First-principles data

NaTm(SO4)2 [P21/m] / r²SCAN / average Bader charge of Na 0.91 e / average Bader charge of Tm 2.34 e / average Bader charge of S 4.10 e / average Bader charge of O -1.43 e
MgC2 [P42/mnm] / r²SCAN / pressure derivative of the band gap -50.4 meV/GPa / theoretical dE_g/d ln V 4.00 eV / theoretical change in the smallest direct energy gap per unit volumetric strain 3.73 eV / incompressibility K 79.4 GPa
AlNOZn [Pmc2₁], calculated at 600 K / r²SCAN / 3rd-order/2nd-order force ratio in percent for thermal displacements with classical statistics 22 / four-phonon percentage of the total scattering rate of heat-carrying phonons 17 / percent of lattice heat conduction due to interband phonon tunneling 3
ordered ScIr₂Ga₀.₅Al₀.₅ [P4/mmm] / r²SCAN / wavelength at the reflectance minimum 440 nm / reflectivity at the bottom of the spectral dip 32 %